We ran r2SCAN+rVV10 on amorphous Hf48Al40La12 oxide (remark: a learned potential made the glass) and found that its dens. is 6.893 g/cm³, its elastic modulus is 136.550 GPa, its average cation CN is 5.676, its mean bond distance is 2.068 Å and its ΔE$_{form}$ is -3.552 eV atom⁻¹.